According to DFT (r2SCAN), DySnGe [Cmcm, No. 63] has a rms displacement along one axis at 298 K (Dy) of 0.079 Å, a rms displacement along one axis at 298 K (Sn) of 0.093 Å and a rms displacement along one axis at 298 K (Ge) of 0.091 Å.

At the DFT (r2SCAN) level, lithium tetrafluoroaurate [C2/c, No. 15] shows a hole mass (normal to the bc plane) of 2.8 m_e, a hole mass (along b) of 3.3 m_e and a hole mass (along c) of 5.9 m_e.

According to DFT (r2SCAN), InSn [P-6m2, No. 187] (superlattice with a 1 + 1 repeat) (remark: doubtful: the k-mesh, or the interpolation on it, may be too coarse) has a mean distance to the nearest neighbour of 3.322 Å, a lattice constant a of 3.322 Å and a lattice constant c of 5.589 Å.

According to r2SCAN+rVV10, MnC10O2N8H8 [P-1, No. 2] has an electron mass within layers of 2.2 m_e, an electron density of states mass of 5.0 m_e, an effective density of conduction states at 300 K of 2.8e+20 per cm³, a distance to the next conduction band of its spin of 0.07 eV, a hole mass of 12 m_e and a hole mass within layers of 8.0 m_e.

According to DFT (r2SCAN), MgCu2Zn3O6 [P31m, No. 157] has a density of states within about 0.4 eV of the Fermi level of 0.329 states/eV per atom, a spin polarisation near the Fermi level of -81.17 %, a shear modulus (Hill average) of 21.83 GPa, a Young's modulus (Hill average) of 62.31 GPa, an elastic constant C11 of 187.9 GPa and an elastic constant C12 of 123.7 GPa.

At the hybrid DFT (HSE06) level, Tl2GeO3 [Cmc21, No. 36] shows a theoretical band gap of 2.30 eV.

According to r2SCAN with spin–orbit coupling, holes in Na5CuO2S [P4/mmm] (remark: The holes are so heavy that they may hop rather than move in bands, which the calculation assumes) has a highest power factor over relaxation time (300 K) of 5.8 ×10¹⁰ W/(m K² s), a highest power factor over relaxation time (600 K) of 7.3 ×10¹⁰ W/(m K² s) and a highest power factor over relaxation time (900 K) of 6.3 ×10¹⁰ W/(m K² s).

At the AMSET without the carriers' screening of phonons (r2SCAN's bands fitted to HSE06's, with spin-orbit coupling) level, B1 magnesium sulfide shows a share of polar phonons in the pure crystal's scattering of electrons at 600 K of 99 %, a ratio of the best axis's peak power factor with electrons at 600 K by AMSET to the worst axis's at that doping of 1.0, a peak power factor with electrons at 600 K by AMSET along the best axis of 6.8 μW/(cm K²), a conductivity with 10¹⁹ electrons per cm³ at 600 K by AMSET of 33 S/cm and a mobility with 10¹⁹ electrons per cm³ at 600 K by AMSET of 20 cm²/(V s).

At the r2SCAN+rVV10 level, GdI4 [C2/m, No. 12] shows an energy above hull of 71 meV/atom, a cohesive energy of 3.22 eV/atom, a density of 4.35 g/cm³ and a formation energy with spin-orbit coupling of -1.190 eV/atom.

According to DFT (r2SCAN), LiPd2Sn [Fm-3m] has an interband ε2 (0.5 eV) of 26, an interband ε2 (0.75 eV) of 7.1, an interband ε2 (1 eV) of 3.1, an interband ε2 (1.25 eV) of 1.9, an interband ε2 (1.5 eV) of 1.6 and an interband ε2 (2 eV) of 3.6.

At the hybrid DFT (HSE06) level, Ta2NbWRu2 [Cmmm, No. 65] (P = 10 GPa) shows a lowest optical phonon at the zone centre (negative if imaginary) of 108.4 cm⁻¹.

According to DFT (r2SCAN), Rb4MgF6 [R-3c, No. 167] (temp. 300 K) has a cubic forces at classical thermal displacements percent of harmonic of 25, a four phonon percent of heat carrying phonons scattering of 14 and a tunnelling percent of conductivity of 26.

According to DFT (r2SCAN), BeGeN2 [P-4m2] has a net magnetic moment of 0.00 μB per atom.

According to DFT (r2SCAN), interstitial H in amorphous Al2SiO5 (mean over sites) (remark: the same calculation in HSE06 failed its lab check; a learned potential made the glass) has a transition level above valence band (+1/0) of 4.12 eV, a transition level above valence band (0/-1) of 1.77 eV and a transition level above valence band (+1/-1) of 2.94 eV.

According to revTPSS, Bi2Sb2Se3Te3 [R-3m, No. 166] (R-3m ordered phase, 20% dissimilar pairs) (remark: doubtful: it includes the strain energy of another functional's geometry) has an energy relative to the R-3m order with 0% unlike pairs of 6.391 meV/atom.

At the r2SCAN+rVV10 level, RuBi4I2 [I4/m, No. 87] shows an elastic constant (C11) of 23.5 GPa, an elastic constant (C12) of 15.8 GPa, an elastic constant (C13) of 6.1 GPa, an elastic constant (C33) of 74.3 GPa, an elastic constant (C44) of 5.2 GPa and an elastic constant (C66) of 19.9 GPa.

At the isotropic Eliashberg theory in r2SCAN level, CaZnAlGe2 [P3m1, No. 156] (spin-orbit: if heavy) shows a superconducting temperature by isotropic Eliashberg theory of 0.2 K.

At the DFT (r2SCAN) level, KPu(PO4)2 [C2/m] shows an effective density of valence states at 300 K of 1.8e+20 per cm³, a distance to the next valence band of its spin of 0.05 eV and a distance to the valence top of the other spin of 0.15 eV.

According to DFT (r2SCAN), HfRuIr2 [P4/mmm] has a unscreened plasma energy of free electrons of 6.76 eV, a lowest plasmon of 13.92 eV, a plasmonic quality −ε1/ε2 at 633 nm of 0.29, a sunlight absorbed by an opaque piece of 35 %, a daylight through a 10 nm film of 23 % and a width of hyperbolic range of 0.00 eV.

According to r2SCAN+rVV10, the (10-11) face of SrAuP [P63/mmc, No. 194] has a work function of 2.49 eV.

At the DFT (PBEsol) level, Ir substituting for Ag in Ag [Fm-3m] (1 in 27) (remark: doubtful) shows a density of states within about 0.4 eV of the Fermi level of 0.263 states/eV per atom.

According to r2SCAN+rVV10, LaPdIn4 [Cmcm] has a shear modulus of 34 GPa and a Young's modulus of 89 GPa.

According to r2SCAN+rVV10, Re3Se4Cl [P-1] has a shear modulus of 23 GPa and a Young's modulus of 56 GPa.

At the DFT (r2SCAN) level, Cu2AlBSe4 [I-4, No. 82] shows a shear modulus of 40.1 GPa, a Young's modulus of 104 GPa, a Poisson ratio of 0.29, a density of 5.20 g/cm³, a hydrostatic bulk modulus of 83.0 GPa and a universal anisotropy index of 0.60.